DFT-PBE predicts that Gd2EuO3 (space group Imm2) has a conventional cell volume (Z = 2) of 238.4 Å³.

mBEEF gives tetragonal Rb$_2$Mg$_2$PAs (space group P4mm) a unit cell volume of 167.3 Å³ and a number of atoms in the cell of 6.

DFT-PBEsol predicts that rhombohedral ordered ZnS$_{0.5}$Se$_{0.5}$ (space group R3m) has a unit cell volume (hexagonal axes) of 249.6 Å³, a number of atoms in the cell of 12 and a volume per atom of 20.80 Å³.

PET-OMat-S (machine-learned potential) predicts that monoclinic La$_2$Pt$_8$Cu$_2$Al$_3$Ga (space group Pm) has a unit cell volume of 283.0 Å³ and a number of formula units Z of 1.

DFT-PBEsol predicts that trigonal ordered CaI$_{1.5}$Br$_{0.5}$ (space group P$\bar{3}$m1) has a volume of the unit cell (6 atoms) of 201.8 Å³ and a volume per atom of 33.63 Å³.

MACE-MPA-0 (machine-learned potential) gives rhombohedral TiWRuCo$_3$ (space group R3m) a unit cell volume (hexagonal axes) of 233.3 Å³ and a number of atoms in the cell of 18.

DFT-PBEsol gives Li2MgCdAs2 (space group P-4m2) a unit cell volume of 118.8 Å³ and a number of atoms in the cell of 6.

MACE-MPA-0+D3(BJ) (machine-learned potential) predicts that triclinic CH$_3$F$_2$NOS (space group P$\bar{1}$) (remark: doubtful: it relaxed to a cell whose proportions differ from the given one's by over 8%) has a cell volume (Z = 2) of 221.9 Å³.